First-principles data

With DFT (LDA), we obtain for SiH4 [Cmcm] a volume of the unit cell of 133.5 Å³ and a number of formula units Z of 4.
Calculations on IrRhP2S2 [P21] with DFT-r2SCAN yield a volume of the unit cell (Z = 2) of 182.0 Å³.
Calculations on MgAgGa [Pnma] with DFT-r2SCAN yield a volume of the unit cell of 216.2 Å³ and a number of formula units Z of 4.
With PBE+U, we obtain for RbCuFeO2 [C2/m] a volume of the unit cell (20 atoms) of 384.4 Å³ and a volume per atom of 19.22 Å³.